DFT results

GGA-PBEsol gives NbVN2 in P3m1 a direction-averaged resistivity scaling figure of merit (ρ_0λ) of 15.03 10⁻¹⁶ Ω m², an in-plane ρ_0 × λ (⊥ c) of 14.61 10⁻¹⁶ Ω m², a (ρλ)_c of 15.95 10⁻¹⁶ Ω m², a Poisson's ratio (Voigt–Reuss–Hill average) of 0.422, a polycrystalline P-wave velocity of 6.976 km/s and a v_t (polycrystal) of 2.568 km/s.

GGA-PBEsol predicts that MgZr2Sn in I4/mmm has a direction-averaged resistivity scaling figure of merit (ρ_0λ) of 15.89 10⁻¹⁶ Ω m², an in-plane ρ_0 × λ (⊥ c) of 12.18 10⁻¹⁶ Ω m², a (ρλ)_c of 40.70 10⁻¹⁶ Ω m², a Poisson's ratio (Voigt–Reuss–Hill average) of 0.272, a polycrystalline P-wave velocity of 5.039 km/s and a v_t (polycrystal) of 2.821 km/s.

GGA-PBEsol gives TaPt in P4/mmm a direction-averaged resistivity scaling figure of merit (ρ_0λ) of 8.412 10⁻¹⁶ Ω m², an in-plane ρ_0 × λ (⊥ c) of 8.046 10⁻¹⁶ Ω m², a (ρλ)_c of 9.252 10⁻¹⁶ Ω m², a Poisson's ratio (Voigt–Reuss–Hill average) of 0.293, a polycrystalline P-wave velocity of 4.766 km/s and a v_t (polycrystal) of 2.579 km/s.

GGA-PBEsol predicts that BaRhAg2 in R-3m has a direction-averaged resistivity scaling figure of merit (ρ_0λ) of 17.53 10⁻¹⁶ Ω m², an in-plane ρ_0 × λ (⊥ c) of 13.21 10⁻¹⁶ Ω m², a (ρλ)_c of 50.68 10⁻¹⁶ Ω m², a Poisson's ratio (Voigt–Reuss–Hill average) of 0.333, a polycrystalline P-wave velocity of 3.326 km/s and a v_t (polycrystal) of 1.666 km/s.